Computed values

We ran PET-OMat-S (machine-learned potential) on ZrSe (P63/mmc) and found that its conventional cell volume is 79.89 Å³ and its number of formula units Z is 2. We ran r²SCAN+rVV10 on hexagonal Mg$_3$O$_2$(TeO$_3$) (P6$_3$mc) and found that its conventional cell volume is 269.8 Å³ and its number of atoms in the cell is 18. When TiNi2Al3 (P4/mmm) is calculated with GGA-PBEsol, the conventional cell volume is 78.33 Å³ and the number of formula units Z is 1. We ran optB86b-vdW on alpha-BaZn2As2 (Pnma) and found that its conventional cell volume is 460.2 Å³ and its number of formula units Z is 4. We ran r²SCAN on cubic AcRuGe$_3$ (Pm$\bar{3}$n) and found that its conventional cell volume (40 atoms) is 815.6 Å³. When AgNO3 (R-3c) is calculated with HSE, the conventional cell volume (hexagonal axes, Z = 6) is 418.4 Å³. When hexagonal Ba$_2$SrI$_6$ (P$\bar{6}$2m) is calculated with HSE, the conventional cell volume (Z = 1) is 366.9 Å³. When trigonal Al$_2$AsSb (P3m1) is calculated with GGA-PBE, the conventional cell volume is 106.9 Å³ and the number of formula units Z is 1. We ran r²SCAN on tetragonal Mn$_2$Ni$_6$H (P4/mmm) and found that its conventional cell volume is 91.53 Å³, its number of atoms in the cell is 9 and its volume per atom is 10.17 Å³. When SrInI3 (Cmcm) is calculated with r²SCAN+rVV10, the conventional cell volume is 837.8 Å³ and the number of atoms in the cell is 20. We ran GGA-PBEsol on rhombohedral NaGaO$_2$ (R$\bar{3}$m) and found that its conventional cell volume (hexagonal axes, 12 atoms) is 124.0 Å³ and its volume per atom is 10.33 Å³. We ran Tersoff (force field) on SiGe3 (Imm2) and found that its conventional cell volume (16 atoms) is 351.0 Å³ and its volume per atom is 21.94 Å³.